DFT results

GdCrIrO6 (P-31c) / r²SCAN+U shifted to the HSE06 gap / calculated E_onset − Eg: 0.42 eV / direct absorption onset at α = 10 μm⁻¹: 1.37 eV / direct optical absorption coefficient α at λ = 589 nm: 29 per μm / photovoltaic efficiency limit of a 0.5 μm film from direct optical transitions: 20.8 %
protactinium vanadium oxide (PaV3O6) (R3) / r²SCAN+U shifted to the HSE06 gap / calculated E_onset − Eg: 0.00 eV / direct absorption onset at α = 10 μm⁻¹: 1.76 eV / direct optical absorption coefficient α at λ = 589 nm: 23 per μm / photovoltaic efficiency limit of a 0.5 μm film from direct optical transitions: 30.9 %
potassium cerium scandium sulfide (K3CeSc2S6) (C2/m) / r²SCAN shifted to the HSE06 gap / calculated E_onset − Eg: 0.08 eV / direct absorption onset at α = 10 μm⁻¹: 5.28 eV / direct optical absorption coefficient α at λ = 589 nm: 0.00 per μm / photovoltaic efficiency limit of a 0.5 μm film from direct optical transitions: 5.5 %
chalcopyrite zinc tin arsenide (I-42d) / r²SCAN+rVV10 shifted to the HSE06 gap / calculated E_onset − Eg: 0.06 eV / direct absorption onset at α = 10 μm⁻¹: 2.02 eV / direct optical absorption coefficient α at λ = 589 nm: 12 per μm / photovoltaic efficiency limit of a 0.5 μm film from direct optical transitions: 23.4 %
calcium silver fluoride (Ca2Ag5F12) (P-1) / r²SCAN shifted to the HSE06 gap / calculated E_onset − Eg: 0.09 eV / direct absorption onset at α = 10 μm⁻¹: 1.84 eV / photovoltaic efficiency limit of a 0.5 μm film from direct optical transitions: 25.2 %
Mo3Se4S2 (P3m1) / r²SCAN+rVV10 shifted to the HSE06 gap / calculated E_onset − Eg: 0.89 eV / direct absorption onset at α = 10 μm⁻¹: 2.01 eV / direct optical absorption coefficient α at λ = 589 nm: 13 per μm / photovoltaic efficiency limit of a 0.5 μm film from direct optical transitions: 11.1 %
lead cobalt osmium oxide (PbCoOsO6) (P312) / r²SCAN+U shifted to the HSE06 gap / calculated E_onset − Eg: 0.23 eV / direct absorption onset at α = 10 μm⁻¹: 1.15 eV / direct optical absorption coefficient α at λ = 589 nm: 29 per μm / photovoltaic efficiency limit of a 0.5 μm film from direct optical transitions: 19.2 %
RbSiSe3 (P-1) / r²SCAN+rVV10 shifted to the HSE06 gap / calculated E_onset − Eg: 0.19 eV / direct absorption onset at α = 10 μm⁻¹: 2.68 eV / direct optical absorption coefficient α at λ = 589 nm: 0.00 per μm / photovoltaic efficiency limit of a 0.5 μm film from direct optical transitions: 10.5 %
barium bismuth sulfide (Ba4Bi2S) (C2/m) / r²SCAN+rVV10 shifted to the HSE06 gap / calculated E_onset − Eg: 0.19 eV / direct absorption onset at α = 10 μm⁻¹: 1.38 eV / direct optical absorption coefficient α at λ = 589 nm: 18 per μm / photovoltaic efficiency limit of a 0.5 μm film from direct optical transitions: 22.3 %
thallium indium disulfide (TlInS2) (R-3m) / r²SCAN shifted to the HSE06 gap / calculated E_onset − Eg: 0.75 eV / direct absorption onset at α = 10 μm⁻¹: 2.71 eV / direct optical absorption coefficient α at λ = 589 nm: 1.1 per μm / photovoltaic efficiency limit of a 0.5 μm film from direct optical transitions: 12.2 %
KInO (C2/m) / r²SCAN+rVV10 shifted to the HSE06 gap / calculated E_onset − Eg: 1.11 eV / direct absorption onset at α = 10 μm⁻¹: 2.37 eV / direct optical absorption coefficient α at λ = 589 nm: 3.0 per μm / photovoltaic efficiency limit of a 0.5 μm film from direct optical transitions: 12.4 %
strontium hafnium vanadium oxide (Sr3HfV2O9) (C2) / r²SCAN+U shifted to the HSE06 gap / calculated E_onset − Eg: 0.72 eV / direct absorption onset at α = 10 μm⁻¹: 3.00 eV / direct optical absorption coefficient α at λ = 589 nm: 0.00 per μm / photovoltaic efficiency limit of a 0.5 μm film from direct optical transitions: 3.8 %
barium erbium telluride (BaEr2Te4) (Pnma) / r²SCAN+rVV10 shifted to the HSE06 gap (remark: 4f levels left out) / calculated E_onset − Eg: 0.81 eV / direct absorption onset at α = 10 μm⁻¹: 2.75 eV / direct optical absorption coefficient α at λ = 589 nm: 0.87 per μm / photovoltaic efficiency limit of a 0.5 μm film from direct optical transitions: 13.4 %
TlGeAsO6 (P312) / r²SCAN shifted to the HSE06 gap / calculated E_onset − Eg: 0.42 eV / direct absorption onset at α = 10 μm⁻¹: 4.39 eV / direct optical absorption coefficient α at λ = 589 nm: 0.00 per μm / photovoltaic efficiency limit of a 0.5 μm film from direct optical transitions: 6.3 %
SrCaPo2 (R-3m) / r²SCAN shifted to the HSE06 gap + spin-orbit coupling / calculated E_onset − Eg: 0.41 eV / direct absorption onset at α = 10 μm⁻¹: 2.34 eV / direct optical absorption coefficient α at λ = 589 nm: 2.4 per μm / photovoltaic efficiency limit of a 0.5 μm film from direct optical transitions: 19.5 %
thallium lanthanum neptunium telluride (Tl3La2NpTe6) (C2/m) / r²SCAN+rVV10 shifted to the HSE06 gap / calculated E_onset − Eg: 0.42 eV / direct absorption onset at α = 10 μm⁻¹: 2.22 eV / direct optical absorption coefficient α at λ = 589 nm: 8.7 per μm / photovoltaic efficiency limit of a 0.5 μm film from direct optical transitions: 20.8 %
WMoSe3S (P3m1) / r²SCAN+rVV10 shifted to the HSE06 gap / calculated E_onset − Eg: 0.87 eV / direct absorption onset at α = 10 μm⁻¹: 2.07 eV / direct optical absorption coefficient α at λ = 589 nm: 11 per μm / photovoltaic efficiency limit of a 0.5 μm film from direct optical transitions: 12.0 %
Hg2GeO4 (Fddd) / r²SCAN shifted to the HSE06 gap / calculated E_onset − Eg: 0.37 eV / direct absorption onset at α = 10 μm⁻¹: 3.96 eV / direct optical absorption coefficient α at λ = 589 nm: 0.00 per μm / photovoltaic efficiency limit of a 0.5 μm film from direct optical transitions: 5.6 %
Pb4Te2SeS (P2/m) / r²SCAN+rVV10 shifted to the HSE06 gap / calculated E_onset − Eg: 0.31 eV / direct absorption onset at α = 10 μm⁻¹: 1.77 eV / direct optical absorption coefficient α at λ = 589 nm: 30 per μm / photovoltaic efficiency limit of a 0.5 μm film from direct optical transitions: 23.6 %
thallium silver uranium sulfide (TlAgUS3) (Cmcm) / r²SCAN+rVV10 shifted to the HSE06 gap / calculated E_onset − Eg: 0.06 eV / direct absorption onset at α = 10 μm⁻¹: 2.37 eV / direct optical absorption coefficient α at λ = 589 nm: 2.4 per μm / photovoltaic efficiency limit of a 0.5 μm film from direct optical transitions: 21.3 %
K5CuTeS2 (P4/mmm) / r²SCAN+rVV10 shifted to the HSE06 gap / calculated E_onset − Eg: 0.72 eV / direct absorption onset at α = 10 μm⁻¹: 4.01 eV / direct optical absorption coefficient α at λ = 589 nm: 0.00 per μm / photovoltaic efficiency limit of a 0.5 μm film from direct optical transitions: 3.2 %
C18H9BBrF2N3 (P-1) / r²SCAN+rVV10 shifted to the HSE06 gap / calculated E_onset − Eg: 0.07 eV / direct absorption onset at α = 10 μm⁻¹: 2.23 eV / direct optical absorption coefficient α at λ = 589 nm: 0.00 per μm / photovoltaic efficiency limit of a 0.5 μm film from direct optical transitions: 12.5 %
calcium lanthanum tantalum nitride (CaLa2Ta2N6) (I4/mmm) / r²SCAN shifted to the HSE06 gap / calculated E_onset − Eg: 0.80 eV / direct optical absorption coefficient α at λ = 589 nm: 9.4 per μm / photovoltaic efficiency limit of a 0.5 μm film from direct optical transitions: 12.3 %
lanthanum neptunium nitride (LaNpN3) (Pnma) / r²SCAN shifted to the HSE06 gap / calculated E_onset − Eg: 0.19 eV / direct absorption onset at α = 10 μm⁻¹: 2.62 eV / direct optical absorption coefficient α at λ = 589 nm: 0.055 per μm / photovoltaic efficiency limit of a 0.5 μm film from direct optical transitions: 16.2 %
ScAl2CON (R-3m) / r²SCAN shifted to the HSE06 gap / calculated E_onset − Eg: 1.70 eV / direct absorption onset at α = 10 μm⁻¹: 3.00 eV / direct optical absorption coefficient α at λ = 589 nm: 0.012 per μm / photovoltaic efficiency limit of a 0.5 μm film from direct optical transitions: 2.6 %
C18H15ClN2 (P-1) / r²SCAN+rVV10 shifted to the HSE06 gap / calculated E_onset − Eg: 0.02 eV / direct absorption onset at α = 10 μm⁻¹: 3.22 eV / direct optical absorption coefficient α at λ = 589 nm: 0.00 per μm / photovoltaic efficiency limit of a 0.5 μm film from direct optical transitions: 2.9 %
BeSiAsP (Cc) / r²SCAN shifted to the HSE06 gap / calculated E_onset − Eg: 1.27 eV / direct absorption onset at α = 10 μm⁻¹: 3.66 eV / direct optical absorption coefficient α at λ = 589 nm: 0.0070 per μm / photovoltaic efficiency limit of a 0.5 μm film from direct optical transitions: 3.1 %
cesium scandium zirconium telluride (Cs2Sc2ZrTe6) (C2/m) / r²SCAN+rVV10 shifted to the HSE06 gap / calculated E_onset − Eg: 0.56 eV / direct absorption onset at α = 10 μm⁻¹: 1.67 eV / direct optical absorption coefficient α at λ = 589 nm: 16 per μm / photovoltaic efficiency limit of a 0.5 μm film from direct optical transitions: 17.4 %
LiMn2(P2O7)2 (P1) / r²SCAN+U shifted to the HSE06 gap / calculated E_onset − Eg: 0.23 eV / direct absorption onset at α = 10 μm⁻¹: 1.79 eV / direct optical absorption coefficient α at λ = 589 nm: 0.032 per μm / photovoltaic efficiency limit of a 0.5 μm film from direct optical transitions: 21.4 %
potassium cerium nitride (KCe2N3) (P63/mmc) / r²SCAN shifted to the HSE06 gap / calculated E_onset − Eg: 0.13 eV / direct absorption onset at α = 10 μm⁻¹: 2.80 eV / direct optical absorption coefficient α at λ = 589 nm: 0.00 per μm / photovoltaic efficiency limit of a 0.5 μm film from direct optical transitions: 10.4 %
Na2PaSe3 (C2/m) / r²SCAN+rVV10 shifted to the HSE06 gap / calculated E_onset − Eg: 0.00 eV / direct absorption onset at α = 10 μm⁻¹: 4.32 eV / direct optical absorption coefficient α at λ = 589 nm: 0.00 per μm / photovoltaic efficiency limit of a 0.5 μm film from direct optical transitions: 11.3 %
barium phosphide (BaP3) (C2/m) / r²SCAN+rVV10 shifted to the HSE06 gap / calculated E_onset − Eg: 0.47 eV / direct absorption onset at α = 10 μm⁻¹: 2.26 eV / direct optical absorption coefficient α at λ = 589 nm: 5.5 per μm / photovoltaic efficiency limit of a 0.5 μm film from direct optical transitions: 22.5 %